{"formula": "diamond cubic Si", "sg": "Fd-3m", "case": "In on Si's site next to interstitial Si", "xc": "r²SCAN", "remark": "at or just beyond a band edge in HSE06", "transition level above valence band (0/-1) [eV]": 0.88}